| crystal | space group | theory | result |
|---|---|---|---|
| NbAl | Cmmm | PET-MAD-S 1.6 (machine-learned potential) | unit cell volume 66.46 Å³; number of formula units Z 2 |
| MnCoNiCd | F-43m | r2SCAN | unit cell volume (16 atoms) 217.0 Å³; volume per atom 13.57 Å³ |
| Ca4ZnCdAs4 | Cm | r2SCAN | cell volume V 493.8 Å³; number of formula units Z 2 |
| ordered ZnSe0.2Te0.8 | Cm | r2SCAN | unit-cell volume (20 atoms) 546.3 Å³; volume per atom 27.31 Å³ |
| Mg2ZrSnO6 | P4/mmm | SevenNet-l3i5 (machine-learned potential) | cell volume (10 atoms) 135.7 Å³ |
| VWP2 | Pmc21 | r2SCAN | cell volume V 111.5 Å³; number of atoms in the cell 8 |
| Zn2SSe | P3m1 | PBEsol | cell volume 249.6 Å³; number of formula units Z 3; volume per atom 20.80 Å³ |
| TiHfV2N4 | P3m1 | PBEsol | cell volume V 88.96 Å³; number of formula units Z 1 |
| Hf2Ag | I4/mmm | AM05 | cell volume V (6 atoms) 119.5 Å³; volume per atom 19.92 Å³ |
| CsKSe | R-3m | AM05 | unit cell volume (hexagonal axes) 791.6 Å³; number of formula units Z 6 |
| BaNi3Ga2 | P6/mmm | BEEF-vdW | conventional cell volume (Z = 1) 103.9 Å³ |
| CsZn2As2 | I4/mmm | r2SCAN | unit cell volume 256.9 Å³; number of atoms in the cell 10 |
| TiCoNiGa | P4mm | PBE | unit cell volume 51.53 Å³; number of atoms in the cell 4 |
| NbNiSi | Pnma | SevenNet-0 (machine-learned potential) | cell volume V (Z = 4) 164.3 Å³ |
| SrNi4ZnSi3 | Cmcm | r2SCAN | unit cell volume (36 atoms) 525.2 Å³ |
| Ag3AsO4 | R3c | optB88-vdW | volume of the unit cell (hexagonal axes, 48 atoms) 714.2 Å³ |
| Ba2Fe6O11 | Pnnm | r2SCAN+U | volume of the unit cell (Z = 4) 1070 Å³ |
| rock-salt AlAs | Fm-3m | PET-OMAD-S (machine-learned potential) | conventional cell volume 144.1 Å³; number of atoms in the cell 8 |
| Ra2NCl | R-3m | r2SCAN+rVV10 | unit cell volume (hexagonal axes, Z = 3) 359.4 Å³ |
| α-GeSe | Pnma | vdW-DF-cx | cell volume (Z = 4) 179.4 Å³; volume per atom 22.42 Å³ |
| kappa-phase Hf9Mo4Si | - | r2SCAN | volume of the unit cell (Z = 2) 558.6 Å³ |
| Mn2FeAs | F-43m | SevenNet-0 (machine-learned potential) | volume of the conventional unit cell 185.4 Å³; number of atoms in the cell 16 |
| Cs2TlInF6 | Fm-3m | PBE0 | unit-cell volume 871.2 Å³; number of formula units Z 4 |
| SeS2 | R-3m | PBEsol+D3(BJ) | conventional cell volume (hexagonal axes) 175.9 Å³; number of atoms in the cell 9 |